MgRuO4 (space group P21/c)
functional: r2SCAN
mean on-site interatomic force constant (IFC) for Mg: 154 N/m
mean on-site interatomic force constant (IFC) for Ru: 524 N/m
mean on-site interatomic force constant (IFC) for O: 215 N/m

HfZrO4 (hafnium zirconium oxide) (space group P4/nbm), (100) slab, terminated by 2 O, with HfZr beneath, from the bulk band edges
functional: r2SCAN
surface electron affinity: 3.8 eV

tetragonal Sm2Ti2O5S2 (space group I4/mmm)
functional: r2SCAN
maximum polar-mode LO frequency ωLO: 1026 1/cm

rhombohedral ThNF (space group R-3m), carbon incorporated on the nitrogen sublattice
functional: r2SCAN with HSE06 band edges
unpaired-spin count for q = +1: 2
unpaired-spin count for q = 0: 1
unpaired-spin count for q = -1: 0.00

AgTl3Te2 (space group P21/c), neutral Tl-on-Ag antisite, 24-atom cell
functional: r2SCAN
average nearest-neighbor outward relaxation at the defect site: 0.328 Å
max. displacement of host atoms: 0.584 Å

ZnGa2GeP4 (space group I-42m)
functional: evGW0 from r2SCAN
minimum vertical QP gap in eigenvalue-only self-consistent GW with fixed W (evGW0): 2.32 eV

FeAs2 (space group Pnnm), self-trapped hole
functional: r2SCAN
remark: no self-trapped carrier was found
EST: 0.00 eV

orthorhombic Ca5Ga2P4 (calcium gallium phosphide) (space group Cmce), at a pressure of 8 GPa
functional: PBEsol
average DOS within approximately ±0.4 eV of the Fermi level: 0.228 states/eV per atom

monoclinic K2MoO2S2 (space group C2/c), electron transport
functional: HSE06 with spin–orbit coupling
highest power factor normalised by the relaxation time at 300 K: 12 ×10¹⁰ W/(m K² s)
highest power factor normalised by the relaxation time at 600 K: 19 ×10¹⁰ W/(m K² s)
highest power factor normalised by the relaxation time at 900 K: 22 ×10¹⁰ W/(m K² s)

rhombohedral Sc4HfN4 (scandium hafnium nitride) (space group R-3m)
functional: PBEsol with spin–orbit coupling
ωp: 3.8 eV
⟨v_F²⟩^(1/2): 0.44 ×10⁶ m/s
D(EF) including both spins: 0.35 per eV per atom
λep: 0.34
λtr: 0.37
phonon energy at which the cumulative transport electron-phonon coupling reaches half its total: 40 meV

rhombohedral Na3PtRh3O8 (sodium platinum rhodium oxide) (space group R-3m)
functional: HSE06
computed bandgap: 3.1 eV

hexagonal Mn-Rh-Ga compound MnRhGa (space group P6_3/mmc)
functional: r2SCAN with spin–orbit coupling
orbital moment μL of Rh for spins parallel to the c axis: 0.006 Bohr magnetons
Rh orbital moment for magnetization along the a axis: 0.005 Bohr magnetons